Computed values

When the (100) facet of SrCu2(SeO3)2Cl2 (space group P21) (outermost layer O, subsurface SrSeCl) is calculated with r2SCAN, the tensile surface stress averaged over directions is 0.0 N/m. We ran r2SCAN on the Nb-Cr-Ru-Zn compound NbCrRuZn (space group F-43m) and found that its formation energy is -0.21 eV/atom. We ran r2SCAN on the (101) facet of Zr-Sn compound Zr2Sn (space group I4/mcm) (4.4-Å-thick slab) and found that its work function is 3.87 eV. When Fe4ZnAl (space group Cmcm) is calculated with r2SCAN, the plasma frequency is 5.77 eV, the rms Fermi velocity is 6.12 ×10⁵ m/s, the resistivity times mean free path is 10.8 ×10⁻¹⁶ Ω m², the lowest plasma frequency is 5.47 eV, the highest plasma frequency is 6.10 eV and the resistivity times mean free path along best axis is 8.33 ×10⁻¹⁶ Ω m². When the Co-Ni-Al compound CoNi3Al4 (space group P4/mmm) is calculated with r2SCAN, the largest spin moment within a sphere is 0.71 μB. We ran r²SCAN+rVV10 on Sr6PS4 (space group Cmcm) and found that its mean Bader charge (Sr) is 1.43 e, its mean Bader charge (P) is -2.10 e and its mean Bader charge (S) is -1.55 e. When the Ti-W-Mo-Mn compound TiWMoMn (space group F-43m) is calculated with r2SCAN, the interband ε2 (0.5 eV) is 69, the interband ε2 (0.75 eV) is 48, the interband ε2 (1 eV) is 37, the interband ε2 (1.25 eV) is 32, the interband ε2 (1.5 eV) is 32 and the interband ε2 (2 eV) is 29. We ran HSE06 on rubidium mercury oxide (Rb6HgO2) (space group P-31m) and found that its calculated band gap with spin-orbit coupling is 0.00 eV. We ran r2SCAN on copper magnesium scandium sulfide (CuMgScS3) (space group P21/m) and found that its elastic constant (C44) is 17.5 GPa, its elastic constant (C55) is 39.1 GPa, its elastic constant (C66) is 9.4 GPa, its elastic constant (C15) is -5.4 GPa, its elastic constant (C25) is -0.2 GPa and its elastic constant (C35) is 4.0 GPa. When Ti on Hf's site in HfSiO4 (space group I41/amd) is calculated with PBE0, the transition level above valence band (+1/0) is 0.48 eV, the transition level above valence band (0/-1) is 4.17 eV and the transition level above valence band (-1/-2) is 6.77 eV. We ran HSE06 on C8H17NO8 (space group P-1) and found that its calculated band gap is 6.14 eV. We ran r²SCAN+rVV10 on cesium rubidium zinc arsenide (Cs2Rb2ZnAs2) (space group R-3m) (at 300 kelvin) and found that its lattice thermal conductivity is 0.71 W/(m K), its isotopically pure lattice thermal conductivity is 0.71 W/(m K), its lattice thermal conductivity in 100 nm grains is 0.57 W/(m K), its lattice thermal diffusivity is 0.74 mm²/s, its isochoric heat capacity is 0.96 MJ/(m³ K) and its heat capacity weighted anharmonic linewidth percent of frequency is 4.4. We ran MACE-MPA-0 (machine-learned potential) on MgPb2SnSe3S (space group Pm) and found that its shear modulus (Hill average) is 13.96 GPa, its Young's modulus (Hill average) is 37.13 GPa, its highest zone-centre vibration of the computed cell is 203.2 cm⁻¹, its energy of mixing from MgPb2SnS4 and MgPb2SnSe4 in the P2/m structure is 1.528 meV/atom, its Poisson's ratio (Hill average) is 0.330 and its longitudinal speed of sound in a polycrystal is 2.938 km/s. We ran HSE06 on the In–Ge complex (InSi–GeSi) in diamond cubic Si and found that its binding energy (positive if they attract) (Ge_Si(0) + In_Si(-1) → Ge_Si–In_Si(-1)) is 0.03 eV. We ran r²SCAN+D3(BJ) on Ca2GeI6 (space group R-3m) and found that its lowest optical phonon at the zone centre (negative if imaginary) is 13.68 cm⁻¹. We ran HSE06 on a Li-for-Hg substitution (LiHg) in mercury cadmium sulfide (HgCdS2) (space group Pmn21) and found that its transition level above valence band (+1/-1) is 0.36 eV and its transition level below conduction band (+1/-1) is 0.88 eV.